DFT results

At the DFT (PBEsol) level, Na3CuHg2Ge2S8 (C2) shows a unit cell volume of 744.5 Å³ and a number of atoms in the cell of 32.

According to HSE06+D3, CaSn2O3 (Pnma) has a unit-cell volume of 437.2 Å³ and a number of atoms in the cell of 24.

According to CHGNet 0.3.0 (machine-learned potential), Mg3ZnN2O (P4/mmm, #123) has a volume of the conventional unit cell (Z = 1) of 78.90 Å³ and a volume per atom of 11.27 Å³.

According to DFT (r2SCAN), filled beta-Mn-type Mo3Pt2N has a unit cell volume of 321.6 Å³, a number of atoms in the cell of 24 and a volume per atom of 13.40 Å³.

At the r2SCAN+rVV10 level, ordered ZnSnSb0.5As1.5 (C2, #5) shows a cell volume (16 atoms) of 422.4 Å³ and a volume per atom of 26.40 Å³.

At the SevenNet-l3i5 (machine-learned potential) level, Zr2WTiO8 (Pm, #6) shows a cell volume V of 149.2 Å³ and a number of formula units Z of 1.

At the DFT (r2SCAN) level, Cd6SSe2Te3 (P3m1, #156) shows a unit cell volume of 376.3 Å³ and a number of atoms in the cell of 12.

At the DFT (r2SCAN) level, La2(CN2)3 (C2/m, #12) shows a volume of the conventional unit cell of 330.2 Å³, a number of atoms in the cell of 22 and a volume per atom of 15.01 Å³.

According to PET-OMat-S (machine-learned potential), KAuS2 (P4/mbm, #127) has a cell volume of 207.9 Å³, a number of atoms in the cell of 8 and a volume per atom of 25.99 Å³.

According to DFT (PBEsol), V3SnO8 (P2, #3) has a unit cell volume (Z = 1) of 122.3 Å³.

At the optPBE-vdW level, ordered NaLi2P0.5Sb0.5 (Pmm2, #25) shows a unit cell volume of 166.1 Å³ and a number of atoms in the cell of 8.

At the hybrid DFT (HSE06) level, NbV2Cr (C2/m, #12) shows a unit cell volume (8 atoms) of 111.2 Å³.

At the DFT (r2SCAN) level, Nb2CoB4 (C2/m, #12) shows a volume of the unit cell of 263.2 Å³ and a number of formula units Z of 4.

According to DFT (r2SCAN), Ir2Cu2Zn3 (P-1) has a cell volume V (7 atoms) of 92.54 Å³.

At the BEEF-vdW level, TiSe (P-6m2) shows a cell volume of 34.76 Å³ and a number of formula units Z of 1.

According to DFT (PBEsol), In2Al3B3N8 (Pm, #6) has a unit cell volume (16 atoms) of 154.3 Å³ and a volume per atom of 9.645 Å³.

According to DFT (r2SCAN), LiCuCO3 (P2_1/c, #14) has a unit cell volume (24 atoms) of 233.0 Å³.

According to DFT (LDA), ScCd4 (I4/m, #87) has a unit cell volume of 196.3 Å³ and a number of formula units Z of 2.

At the DFT (r2SCAN) level, Mn4Fe2Ga3 (C2/m) shows a unit cell volume of 473.4 Å³ and a number of atoms in the cell of 36.

At the r2SCAN+SOC level, AuCu5Ga2 (I4/mmm, #139) shows a volume of the unit cell (16 atoms) of 208.5 Å³ and a volume per atom of 13.03 Å³.

According to DFT (r2SCAN), stannite-type Cu2HgSiTe4 has a unit cell volume (Z = 2) of 448.3 Å³ and a volume per atom of 28.02 Å³.

According to SevenNet-0 (machine-learned potential), Nb2CAl (R-3m) has a volume of the unit cell (hexagonal axes) of 178.0 Å³ and a number of formula units Z of 3.

At the PET-OMAD-S (machine-learned potential) level, SrYNaSe3 (Cmcm) shows a unit cell volume (24 atoms) of 619.1 Å³.

At the mBEEF level, ordered CsSnCl2.5I0.5 (Amm2, #38) shows a cell volume V of 764.4 Å³, a number of atoms in the cell of 20 and a volume per atom of 38.22 Å³.

At the DFT (r2SCAN) level, tetragonal AgGaS2 shows a volume of the unit cell of 343.8 Å³, a number of formula units Z of 4 and a volume per atom of 21.49 Å³.

At the r2SCAN+U level, CsVF4 (P4/mmm, #123) shows a unit cell volume of 204.0 Å³ and a number of formula units Z of 2.

At the DFT (r2SCAN) level, Ba2UCoO6 (Fm-3m, #225) shows a volume of the unit cell of 581.4 Å³ and a number of atoms in the cell of 40.

At the DFT (r2SCAN) level, CoNi2Zn3 (P4/mmm, #123) shows a conventional cell volume of 68.84 Å³ and a number of formula units Z of 1.

At the r2SCAN+rVV10 level, CuHfSnO5 (Cmc21) shows a unit cell volume (Z = 8) of 744.3 Å³.

At the DFT (r2SCAN) level, Cs3SbBr6 (Fm-3m, #225) shows a cell volume of 1868 Å³, a number of formula units Z of 4 and a volume per atom of 46.69 Å³.

According to DFT (r2SCAN), spinel CdIn2O4 has a unit cell volume (56 atoms) of 778.9 Å³.

At the MACE-MPA-0 (machine-learned potential) level, AlBN2 (Pmc2_1, #26) shows a unit cell volume (8 atoms) of 64.57 Å³.